DFT results

trigonal ScAgP2S6 in P-31c, v_{Ag} center, at the allowed chemical potentials that minimize its formation energy
functional: r2SCAN+rVV10 with HSE06 band edges
remark: further charges may be stable
energy of formation for net charge 0 with the electron chemical potential at the VBM: 0.33 eV
energy of formation for net charge -1 with the electron chemical potential at the VBM: 1.18 eV

tetragonal ordered In0.5Al0.5N in I-42d, Ni_{In} center, Δμ from equilibrium with the host's decomposition products
functional: r2SCAN with HSE06 band edges
energy of formation for net charge +3 with the electron chemical potential at the VBM: 2.50 eV
energy of formation for net charge +2 with the electron chemical potential at the VBM: 2.19 eV
energy of formation for net charge +1 with the electron chemical potential at the VBM: 2.21 eV
energy of formation for net charge 0 with the electron chemical potential at the VBM: 2.75 eV
energy of formation for net charge -1 with the electron chemical potential at the VBM: 4.78 eV

Mg2Si2As3P in C2, Al on Mg's site, in the growth that favours it most
functional: r2SCAN with HSE06 band edges
energy of formation for net charge +1 with the electron chemical potential at the VBM: -0.50 eV
energy of formation for net charge 0 with the electron chemical potential at the VBM: 1.30 eV
energy of formation for net charge -1 with the electron chemical potential at the VBM: 3.71 eV

tetragonal magnesium tin nitride in I-42d, O_{N} center, Δμ from equilibrium with the host's decomposition products
functional: r2SCAN with HSE06 band edges
energy of formation for net charge 0 with the electron chemical potential at the VBM: 1.66 eV

Cd2Si2AsP3 in C2, As vacancy, in the growth that favours it most
functional: r2SCAN with HSE06 band edges
energy of formation for net charge -3 with the electron chemical potential at the VBM: 7.57 eV

rhombohedral SnPbTe2 in R3m, N_{Te} center, 3a position (0, 0, 0.77), optimal growth conditions for forming this defect
functional: r2SCAN+rVV10 with HSE06 band edges
energy of formation for net charge 0 with the electron chemical potential at the VBM: 2.66 eV
energy of formation for net charge -1 with the electron chemical potential at the VBM: 2.67 eV

Sr3In2P4 in Pnnm, Mg on In's site, in the growth that favours it most
functional: r2SCAN+rVV10 with HSE06 band edges
remark: further charges may be stable
energy of formation for net charge 0 with the electron chemical potential at the VBM: 1.02 eV
energy of formation for net charge -1 with the electron chemical potential at the VBM: 1.12 eV

tetragonal AlMg2AgSe4 in I-42m, Be_{Al} center, at the allowed chemical potentials that minimize its formation energy
functional: r2SCAN+rVV10 with HSE06 band edges
remark: further charges may be stable
energy of formation for net charge 0 with the electron chemical potential at the VBM: 1.16 eV
energy of formation for net charge -1 with the electron chemical potential at the VBM: 1.90 eV

inverse spinel dizinc stannate in P4122, N_{O} center, 8d site (0.26, 0.48, 0.99), growth conditions most favorable to the defect
functional: r2SCAN with HSE06 band edges
energy of formation for net charge +1 with the electron chemical potential at the VBM: 2.13 eV
energy of formation for net charge 0 with the electron chemical potential at the VBM: 2.80 eV
energy of formation for net charge -1 with the electron chemical potential at the VBM: 4.78 eV

tetragonal strontium gallium tantalate in I4/m, Ho_{Sr} center, at the allowed chemical potentials that minimize its formation energy
functional: r2SCAN with HSE06 band edges
remark: further charges may be stable
energy of formation for net charge +1 with the electron chemical potential at the VBM: -2.31 eV
energy of formation for net charge 0 with the electron chemical potential at the VBM: 2.37 eV
energy of formation for net charge -1 with the electron chemical potential at the VBM: 8.54 eV

BaLa2Sc2O7 in P42/mnm, Zr on Sc's site, in the growth that favours it most
functional: r2SCAN with HSE06 band edges
remark: further charges may be stable
energy of formation for net charge +1 with the electron chemical potential at the VBM: -4.08 eV
energy of formation for net charge -1 with the electron chemical potential at the VBM: 6.79 eV

Sr2Hf3O8 in C2/m, interstitial H, in the growth that favours it most
functional: r2SCAN with HSE06 band edges
energy of formation for net charge +1 with the electron chemical potential at the VBM: -2.35 eV
energy of formation for net charge -1 with the electron chemical potential at the VBM: 6.07 eV

monoclinic NbCoO4 in C2/m, C_{O} center, 4i site, fractional coordinates 0.26, 0, 0.64, in equilibrium with the competing phases the host would decompose into
functional: r2SCAN with HSE06 band edges
remark: further charges may be stable
energy of formation for net charge 0 with the electron chemical potential at the VBM: 7.12 eV

hexagonal CuLa3GeSe7 in P63, N_{Se} center, 6c position, (x, y, z) = (0.1, 0.58, 0.26), growth chemical potentials minimizing the defect's E_form
functional: r2SCAN+rVV10 with HSE06 band edges
energy of formation for net charge +1 with the electron chemical potential at the VBM: 2.76 eV
energy of formation for net charge 0 with the electron chemical potential at the VBM: 2.95 eV
energy of formation for net charge -1 with the electron chemical potential at the VBM: 3.37 eV

YBi(PO4)2 in I-4m2, interstitial Y, in the growth that favours it most
functional: r2SCAN with HSE06 band edges
energy of formation for net charge +3 with the electron chemical potential at the VBM: -2.33 eV

diamond-cubic Ge in Fd-3m, Si on Ge's site, in the growth that favours it most
functional: r2SCAN with HSE06 band edges
energy of formation for net charge 0 with the electron chemical potential at the VBM: 0.06 eV